Crystal & Symmetry & Method & Remark & Energy of mixing from BeAg2GeO4 and BeAu2GeO4 in the I-4 structure [meV/atom] \\
\hline
BeAgAuGeO4 & I-4 & hybrid DFT (HSE06) & doubtful: the cell and its end members may not have kept one structure & -4.207 \\